{"formula": "MgRh4Ir4", "sg": "I4/mmm", "xc": "GGA-PBEsol", "net moment [μB/formula unit]": 0.00}
{"formula": "Li3CeAs2", "sg": "P-3m1", "xc": "SCAN+rVV10", "remark": "other calculations of this phase find no net moment", "total spin moment [μB/formula unit]": 1.00}
{"formula": "CsRbPa2Se6", "sg": "Amm2", "xc": "r²SCAN", "magnetic moment [μB/formula unit]": 0.00}
{"formula": "AgPdZr2F11", "sg": "C2/m", "xc": "r²SCAN", "total magnetic moment [μB/formula unit]": 0.00}
{"formula": "Hf2MoIn", "sg": "P4/mmm", "xc": "r2SCAN+rVV10", "total spin moment per formula unit [μB]": 0.00}
{"formula": "SrNiRuB2", "sg": "I-4m2", "xc": "r²SCAN", "net magnetic moment [μB/formula unit]": 0.00}
{"formula": "RuFeNiAl", "sg": "F-43m", "xc": "GGA-PBEsol", "net moment [μB per formula unit]": 4.03}
{"formula": "KHg4Ga5S12", "sg": "P1", "xc": "r²SCAN", "magnetic moment [μB/formula unit]": 0.00}
{"formula": "K2Pb2Si2O7", "sg": "P-3m1", "xc": "r²SCAN", "net moment [μB/formula unit]": 0.00}
{"formula": "rock salt HgSe", "sg": "Fm-3m", "xc": "r2SCAN+rVV10", "total magnetic moment [μB per formula unit]": 0.00}
{"formula": "EuZnSi", "sg": "P63/mmc", "xc": "GGA-PBEsol", "magnetic moment per formula unit [μB]": 6.99}
{"formula": "InBi", "sg": "P42/mnm", "xc": "r²SCAN", "net magnetic moment [μB per formula unit]": 0.00}
{"formula": "Ti2V5W5Cd6", "sg": "Amm2", "xc": "r²SCAN", "total magnetic moment per formula unit [μB]": 0.00}
{"formula": "TlPaO3", "sg": "Fd-3m", "xc": "r²SCAN", "magnetic moment [μB/formula unit]": 0.00}
{"formula": "Hf2GeN4", "sg": "Fd-3m", "xc": "r²SCAN", "total spin moment [μB per formula unit]": 0.00}
{"formula": "FeTaTeSe2", "sg": "Pm", "xc": "HSE06+D3(BJ)", "remark": "not the ground state", "magnetic moment per formula unit [μB]": 2.96}
{"formula": "Mg3Sc4Rh", "sg": "P4/mmm", "xc": "DFT-LDA", "remark": "doubtful", "magnetic moment [μB/formula unit]": 0.00}
{"formula": "L12 FePt3", "sg": "Pm-3m", "xc": "rVV10", "remark": "not the ground state", "magnetic moment [μB/formula unit]": 4.39}
{"formula": "Li2Ti3ZnBi3", "sg": "P63/mcm", "xc": "r2SCAN+rVV10", "net moment per formula unit [μB]": 0.00}
{"formula": "Ag5Pb2O6", "sg": "Cm", "xc": "r²SCAN", "remark": "the magnetic order is undecided", "total magnetic moment [μB per formula unit]": 0.00}
{"formula": "MnZn", "sg": "Pm-3m", "xc": "DFT-LDA", "remark": "other calculations of this phase find no net moment", "total spin moment per formula unit [μB]": 2.65}
{"formula": "LuY2Tc", "sg": "Pnma", "xc": "r²SCAN", "magnetic moment per formula unit [μB]": 0.00}
{"formula": "Ba2CuWO6", "sg": "Fm-3m", "xc": "GGA-PBEsol", "remark": "another spin order may be lower", "magnetic moment [μB per formula unit]": 1.0}
{"formula": "NaCoGeO4", "sg": "P21/m", "xc": "r²SCAN", "net moment [μB/formula unit]": 0.00}